- PtPd₄Nb (Cmmm, orthorhombic): r2SCAN cell volume 183.5 Å³, number of formula units Z 2, volume per atom 15.29 Å³
- Ni₂CeP₂ (I4/mmm, tetragonal): PET-OMat-S (machine-learned potential) volume of the conventional unit cell 146.2 Å³, number of atoms in the cell 10
- PdPt₄ (R-3m, rhombohedral): HSE06 cell volume V (hexagonal axes, 15 atoms) 225.9 Å³
- KAgSe (Cmcm): r2SCAN+SOC conventional cell volume (12 atoms) 351.7 Å³